Simulation summary

Task: estimate the r²SCAN + SOC result for electrons in the conduction band of KAs4O6(N3) (No. 191).
Answer: maximum power factor divided by relaxation time at 600 K 12 ×10¹⁰ W/(m K² s) and maximum power factor divided by relaxation time at 900 K 21 ×10¹⁰ W/(m K² s)